Calculated properties

Compound  Symmetry  Case  Functional  Remark  Result
Ga2Mn2Ge(201)  C2/m, no. 12  terminated by Ga over Mn  DFT-r2SCAN  -  surface energy 1.0 J/m²
2H-WSe2  P63/mmc, no. 194  defect pair of a Nb atom occupying a W lattice site and an O atom occupying a Se lattice site  DFT-HSE06  -  transition level above valence band (0/-1) 0.14 eV; transition level below conduction band (0/-1) 1.31 eV
ReKF6  Fm-3m, no. 225  uniaxial [110] strain of +3%, laterally clamped  WC  -  spin polarisation near the Fermi level 100 %; largest spin moment on one atom 1.378 μB
Sc2BiAs  R-3m  -  DFT-HSE06  -  calculated band gap with spin-orbit coupling 0.00 eV
AlSc3N4  Pm-3m, no. 221  under biaxial strain of +4.5% in the (001) plane, other dimensions fixed  HSE12s  -  calculated band gap 1.7 eV
Ga4PAs2Sb  I-4  -3% uniaxial strain along [110], other dimensions held  LC-ωPBE  -  lowest optical phonon at the zone centre (negative if imaginary) 87.37 cm⁻¹
Bi(TeO3)F  Pca21  -  DFT-r2SCAN  -  electron density of states mass 3.3 m_e; effective density of conduction states at 300 K 1.5e+20 per cm³; distance to the next conduction band 0.00 eV; hole mass 3.6 m_e; hole density of states mass 5.3 m_e; effective density of valence states at 300 K 3e+20 per cm³
MgFeVP4O14  P1, no. 1  -  r2SCAN+U  -  calculated least direct gap 1.60 eV
AlAu2Hf  P63/mmc, no. 194  -  PET-OMat-S (machine-learned potential)  -  formation energy -0.5 eV per atom
NaSrPu2Te4  P2/m  -  r2SCAN+rVV10  -  formation energy -1.6 eV per atom
Mn4Ni2Zn3O12  C2/c, no. 15  -  r2SCAN+U shifted to the HSE06 gap  -  refractive index at long wavelengths 2.30; electronic permittivity 5.28; refractive index at 589 nm 2.57; birefringence at long wavelengths 0.055; birefringence at 589 nm 0.043; onset of direct absorption at 1 per μm 2.06 eV
Ru2WTi3  P4/mmm, no. 123  -  DFT-r2SCAN  -  elastic constant (C11) 372 GPa; elastic constant (C12) 157 GPa; elastic constant (C13) 140 GPa; elastic constant (C33) 363 GPa; elastic constant (C44) 91.3 GPa; elastic constant (C66) 86.6 GPa
AuYBaTeSe2  Cmcm, no. 63  electrons  r2SCAN + spin-orbit coupling  The undoped crystal's own electrons and holes change the coefficient by 10 μV/K or more up to 10¹⁸ per cm³ at 900 K, and the second set's often at heavier doping and lower temperature too. Those values hang on the gap, and on giving electrons and holes the same relaxation time. r2SCAN usually makes a gap too narrow. HSE06 gives these bands a gap of 1.43 eV  Seebeck coefficient at 600 K (doping 1e+18 per cm³) -614 μV/K; Seebeck coefficient at 600 K (doping 1e+19 per cm³) -416 μV/K; Seebeck coefficient at 600 K (doping 1e+20 per cm³) -223 μV/K; Seebeck coefficient at 600 K (doping 1e+21 per cm³) -65 μV/K
NiMgLaSi2  I-4m2, no. 119  -  DFT-r2SCAN  -  interband ε2 (3 eV) 14; interband ε2 (5 eV) 11
HfMnBa2Se5  Cmc21, no. 36  temp. 600 K  r2SCAN+rVV10  -  median free path (heat carriers) 10 nm; median speed (heat carriers) 1.6 km/s; median lifetime (heat carriers) 5.5 ps
Rh3CaB2(11-20)  P6/mmm, no. 191  terminated by a half layer of Rh over CaRhB2  DFT-r2SCAN  -  tensile surface stress averaged over directions -0.1 N/m
LaP5O14  P21/c, no. 14  temp. 300 K  DFT-r2SCAN  -  frequency below which heat is carried (90%) 471 cm-1
SnIr3Ca2  R-3m, no. 166  -  DFT-r2SCAN  -  density of states within about 0.2 eV of the Fermi level 0.753 states/eV per atom
Pd9Nb2Y  I4/mmm, no. 139  -  DFT-r2SCAN  -  shear modulus 74.3 GPa; Young's modulus 196 GPa; Poisson ratio 0.32; density 10.7 g/cm³; hydrostatic bulk modulus 178 GPa; universal anisotropy index 0.52
InMg2  Pmmn, no. 59  -  DFT-r2SCAN  -  absorption of a small sphere in water (400 to 700 nm) 6.0 μm²/μm³; absorption of a small sphere in water (700 to 1350 nm) 2.1 μm²/μm³
Zn5Te4S(100)  Imm2, no. 44  -  r2SCAN+rVV10  -  surface ionization energy 5.6 eV
TiIr2Ge  I4/mmm, no. 139  -  DFT-r2SCAN  -  elastic constant (C11) 303 GPa; elastic constant (C12) 286 GPa; elastic constant (C13) 173 GPa; elastic constant (C33) 421 GPa; elastic constant (C44) 64.0 GPa; elastic constant (C66) 194 GPa
tetragonal SrS2 (001)/hexagonal SrCuAs (10-10), coincidence cell 2  -  -  r2SCAN+rVV10  -  work of separation 1.43 J/m²; shortest distance across 2.30 Å; interface dipole 0.685 eV
AgBa2NaO4  P4/mmm, no. 123  -  DFT-r2SCAN  -  electron effective mass 0.81 electron masses
In2Ir4EuGe4  I-42m, no. 121  -  DFT-r2SCAN  -  magnetic moment 0.0 μB per atom
PdRbCsSi2  P3m1, no. 156  -  LMBJ  -  hole mass (harmonic mean over directions) 0.673 m_e
RhFeO3  P63/mmc, no. 194  -  r2SCAN+U  -  energy above competing phases 46 meV/atom
CuIrCoGe  F-43m, no. 216  -  DFT-r2SCAN  -  plasma frequency 4.92 eV; rms Fermi velocity 6.66 ×10⁵ m/s; resistivity times mean free path 13.8 ×10⁻¹⁶ Ω m²
CuPd8  I4/mmm, no. 139  -  DFT-r2SCAN  -  elastic constant (C11) 261 GPa; elastic constant (C12) 106 GPa; elastic constant (C13) 160 GPa; elastic constant (C33) 218 GPa; elastic constant (C44) 80.4 GPa; elastic constant (C66) 29.3 GPa
BaAs2(010)  Pc, no. 7  -  r2SCAN+rVV10  -  surface energy 0.7 J/m²
cubic TiSrO3  Pm-3m, no. 221  under biaxial strain of +2.4% in the (111) plane, other dimensions fixed  SevenNet-l3i5 (machine-learned potential)  -  energy relative to the unstrained cell 16.68 meV/atom; mean in-plane stress, positive in tension 8.678 GPa
MgHgCd2S4  I-42m  N on S's site  DD-RSH-CAM  -  transition level above valence band (+3/+2) 0.58 eV; transition level below conduction band (+3/+2) 2.21 eV; transition level above valence band (+2/+1) 0.92 eV; transition level below conduction band (+2/+1) 1.87 eV; transition level above valence band (+1/-1) 1.33 eV; transition level below conduction band (+1/-1) 1.46 eV